Simulation summary

According to r2SCAN+U, rhombohedral PuWO6 in R-3, No. 148 has a minimum optical vibrational frequency of 115 cm-1.
At the r2SCAN+D4 level, orthorhombic HfO(SeO3) in Pnma, No. 62 shows a minimum optical vibrational frequency of 27 cm-1, a highest Γ-point phonon frequency including LO–TO splitting of 976 cm-1, a total width of the hyperbolic bands of 686 cm-1 and an ω_min of the polar optical modes of 110 cm-1.